We ran r2SCAN with HSE06 band edges on H in an interstitial position in NdBi₂O₄I in P4/mmm (at the defect's most favorable μ limit) and found that its ΔEf(q = +1) with the Fermi energy at the VBM is -0.76 eV, its ΔEf(q = 0) with the Fermi energy at the VBM is 1.28 eV and its ΔEf(q = -1) with the Fermi energy at the VBM is 3.50 eV. We ran r2SCAN + spin-orbit coupling on TaFe4Ag in F-43m and found that its mL(Ta) with spins along the a direction is -0.068 Bohr magnetons, its mL(Fe) with spins along the a direction is 0.060 Bohr magnetons and its mL(Ag) with spins along the a direction is -0.005 Bohr magnetons. We ran HSE06+D3 on Sb4Se3S3 in Pmc21 and found that its atomic volume is 24 Å^3/atom. We ran DFT (r2SCAN) on Cs₂KPa₂O₇ in I4/mmm and found that its Pa 6d contribution to N(EF) in states per eV per Pa atom is 0.025, its Pa 5f contribution to N(EF) in states per eV per Pa atom is 0.32 and its O 2p contribution to N(EF) in states per eV per O atom is 0.56.